First-principles data

SevenNet-l3i5 (machine-learned potential) predicts that Al2AuY in Cmcm has a bulk modulus of 95 GPa.

r²SCAN predicts that magnesium zirconate in R3c has a bulk modulus of 161 GPa.

r²SCAN gives TaW3Ni2 in Cmmm a bulk modulus of 268 GPa.

r²SCAN predicts that PRhTe in P2_13 has a bulk modulus of 141 GPa.